Simulation summary

1. tri-alpha-PbO2-type zinc tantalate: r2SCAN mean linear thermal expansion (1000 K) 7.6 ppm/K, mean linear thermal expansion (1300 K) 7.7 ppm/K
2. RhTiHf2 (P4/mmm, No. 123), on the lattice of Hf2MnRh: r2SCAN (remark: without LO-TO splitting) highest zone-center phonon 277 cm⁻¹
3. Fe2OF4 (P21/c, No. 14): r2SCAN+U volume 11.8 Å³ per atom
4. CuEu (Pm-3m, No. 221): r2SCAN permittivity at 633 nm (ε1) 2.9, permittivity at 633 nm (ε2) 8.0
5. Pd12MnY3 (P4/mmm, No. 123): r2SCAN magnetic moment 0.00 μB per atom
6. TiK2Cl2I4 (C2/m, No. 12), on the lattice of K2HfCl2I4: r2SCAN+D3(BJ)-ATM (remark: doubtful) mean electronic relative permittivity 4.326, long-wavelength refractive index (mean over directions) 2.080
7. 1L-WSi2N4 contacted by Ti2CCl2: r2SCAN+rVV10 unrelaxed work of separation 0.286 J/m², spacing 3.29 Å, work function of the contact 4.87 eV, change of vacuum level on adding the sheet -0.0168 eV
8. Ca3Y (P4/nmm): LDA (remark: doubtful: it includes the strain energy of another functional's geometry) formation energy 0.07 eV per atom
9. Ba3IrC3N3(12-30) surface (P63/m, No. 176): r2SCAN surface energy 0.53 J/m²
10. Hg2CaRb2Se4 (C2/m, No. 12): r2SCAN+rVV10 quadrupole coupling size (Ca) 3.20 MHz, highest NQR line (Ca) 0.683 MHz
11. Ni2GaSi (P4/mmm), (110) surface, 7.9 Å film: PBEsol work function 4.86 eV
12. SiGe(110) (F-43m) on top of Ge(100) (Fd-3m), fit 3: r2SCAN+rVV10 with HSE06 band edges valence offset (film less substrate) -0.442 eV, conduction offset (film less substrate) -0.105 eV
13. RbYIn2Br6 (R3): SevenNet-l3i5 (machine-learned potential) lowest optical phonon at the zone centre (negative if imaginary) 28.12 cm⁻¹
14. Zr6MoTe2 (P-62m): r2SCAN (remark: metallic, and in good metals electrons carry most of the heat) bulk over shear modulus 2.19, longitudinal sound speed 4.91 km/s, transverse sound speed 2.62 km/s, mean sound speed 2.92 km/s, Debye temperature 311 K, minimum lattice thermal conductivity 0.72 W/(m K)
15. MoCaSr2O6 (P21/c, No. 14), substitutional nitrogen on the oxygen site (NO), site 4e at 0.36 0.23 0.05: r2SCAN with HSE06 band edges (remark: further charges may be stable) transition level above valence band (+3/+2) 1.02 eV, transition level below conduction band (+3/+2) 2.76 eV, transition level above valence band (+2/-1) 2.02 eV, transition level below conduction band (+2/-1) 1.77 eV
16. Ga4Zn3Mg4 (P2/m, No. 10): r2SCAN theoretical band gap 0.00 eV